Simulation summary

Compound  Symmetry  Method  Theoretical onset energy in excess of the band gap E$_g$ [eV]  Threshold energy for direct absorption of 10 per micrometer [eV]  Direct absorption coefficient at 589 nm [per μm]  Ideal solar cell efficiency η (thickness L = 0.5 μm, direct absorption) [%]
CeAgLiBr$_6$  P$\bar{3}$1c, no. 163  r²SCAN+rVV10 shifted to the HSE06 gap  0.17  2.23  0.25  18.5